{"compound": "NaBrF2", "space_group": "R-3m", "method": "rMS-RPBEl", "unit cell volume (hexagonal axes) [Å³]": 249.4, "number of formula units Z": 3}
{"compound": "IrPd2NiSi4", "space_group": "Pm", "method": "GGA-PBEsol", "unit cell volume [Å³]": 220.7, "number of formula units Z": 2, "volume per atom [Å³]": 13.79}